First-principles data

r2SCAN+rVV10 gives TlPO₃ [C222₁] a cell volume V (Z = 4) of 319.4 Å³ and a volume per atom of 15.97 Å³.
PBE gives CuAgIn₂Se₄ [I-4] a cell volume V of 434.0 Å³, a number of formula units Z of 2 and a volume per atom of 27.12 Å³.
HSE06 predicts that MgCd₃Zn₆S₁₀ [Pm] has a cell volume V (20 atoms) of 436.8 Å³.
PBE+U gives Ba2CaV2O7 [Cmc21] a cell volume V (48 atoms) of 663.4 Å³.
PET-OMat-S (machine-learned potential) gives MnFePdNi [Pmm2] a cell volume V (Z = 1) of 52.29 Å³.
r2SCAN predicts that SrPt₂ZnIn [I-4m2] has a cell volume V (10 atoms) of 214.0 Å³.
CHGNet 0.3.0 (machine-learned potential) gives stishovite (SiO2) [P42/mnm] a cell volume V (6 atoms) of 48.23 Å³.
r2SCAN+D4+SOC predicts that Zn3BiClI2 [Pm] has a cell volume V (Z = 1) of 225.5 Å³.
r2SCAN gives NbPbS2 [P63/mmc] a cell volume V (Z = 2) of 175.9 Å³.
r2SCAN predicts that La₇Y₅ [C2/m] has a cell volume V of 870.0 Å³ and a number of atoms in the cell of 24.
MACE-MPA-0 (machine-learned potential) gives Zr₄FeCu₃ [Pmmm] a cell volume V of 137.0 Å³, a number of atoms in the cell of 8 and a volume per atom of 17.12 Å³.
PET-MAD-S 1.6+D3(BJ) (machine-learned potential) predicts that monoclinic GaTe [C2/m] has a cell volume V (24 atoms) of 727.6 Å³ and a volume per atom of 30.32 Å³.
r2SCAN gives MgIr₂Al [P4/mmm] a cell volume V of 55.64 Å³, a number of atoms in the cell of 4 and a volume per atom of 13.91 Å³.
GFN1-xTB (tight binding) gives rhombohedral WS₂ (remark: doubtful: it relaxed to a cell whose proportions differ from the given one's by over 8%) a cell volume V (hexagonal axes, 9 atoms) of 152.5 Å³.
r2SCAN gives PdPt₄InGe [P4/mmm] a cell volume V of 113.9 Å³ and a number of formula units Z of 1.
PBEsol predicts that NaScGeBr₃Cl₃ [P1] has a cell volume V (Z = 1) of 246.9 Å³ and a volume per atom of 27.43 Å³.
HSEsol predicts that AgAuNiSn [P3m1] has a cell volume V of 67.80 Å³ and a number of formula units Z of 1.
r2SCAN predicts that Li₃ScSb₂ [P-3m1] has a cell volume V (Z = 1) of 118.3 Å³.
r2SCAN+rVV10 gives C₂₄H₂₈N₄O₄ [P-1] a cell volume V (Z = 1) of 510.6 Å³.
HSE06 predicts that Mg₃ZnC₄N₈ [C2] has a cell volume V of 445.0 Å³ and a number of formula units Z of 2.
PET-OMAD-S (machine-learned potential) gives NaLi₃H₄Se₄ [P2] a cell volume V of 228.2 Å³ and a number of formula units Z of 1.
r2SCAN+rVV10 predicts that MnBr2 [P-1] has a cell volume V (Z = 6) of 490.7 Å³.
PET-OMat-S (machine-learned potential) predicts that CuCNTe [P6₃mc] has a cell volume V (8 atoms) of 190.6 Å³ and a volume per atom of 23.82 Å³.
r2SCAN gives Nb₂V₄N₃ [C2] a cell volume V of 205.7 Å³ and a number of formula units Z of 2.